Crystal	Space group	Theory	Remark	Result
KCsPF$_6$	P3m1	r2SCAN meta-GGA	doubtful: it relaxed to a cell whose proportions differ from the given one's by over 8%	unit cell volume (Z = 1) 146.6 Å³; volume per atom 16.29 Å³
In$_2$B$_2$PSb$_3$	P3m1	DFT (PBEsol)	-	cell volume 185.9 Å³; number of atoms in the cell 8
In$_3$AsSe$_3$	Pmm2	r2SCAN meta-GGA	-	unit cell volume (7 atoms) 210.4 Å³
SnSc$_2$	P6$_3$/mmc	r2SCAN meta-GGA	-	unit-cell volume (6 atoms) 136.0 Å³; volume per atom 22.67 Å³
HgCu$_2$Sr$_2$O$_2$Se$_2$	I4/mmm	DFT (PBEsol)	-	unit cell volume (Z = 2) 330.3 Å³
BeSiP2	I-42d	HSE12	-	unit cell volume 263.3 Å³; number of formula units Z 4
Ni$_2$RuSi$_6$	Immm	DFT (PBE)	-	volume of the conventional unit cell (Z = 2) 250.9 Å³
silver gallium ditelluride	Amm2	r2SCAN meta-GGA	-	volume of the conventional unit cell (32 atoms) 997.2 Å³; volume per atom 31.16 Å³